Computed values

compound & symmetry & method & solar absorptivity of a planar surface [%] & T_vis (daylight, 10 nm thick film) [%] & plasmonic quality factor −ε1/ε2 at 633 nm & R(633 nm) [%] & mean imaginary relative permittivity ε″ due to interband transitions in the 800–2500 nm range & mean absorption cross section per unit volume of a small sphere in water at wavelengths from 700 to 1350 nm [μm² per μm³] \\
\hline
Pu1 Si3 V1 & P6₃/mmc, no. 194 & r2SCAN meta-GGA & 49 & 22 & 0.00 & 47 & 30.7 & 4.1 \\